Computed values

We ran r2SCAN on Ti5WMn6 (space group #65) and found that its net magnetic moment is 3.0 μB per formula unit. When CaFe2S4 (space group #164) is calculated with r2SCAN+rVV10, the net magnetic moment is 0.00 μB per formula unit.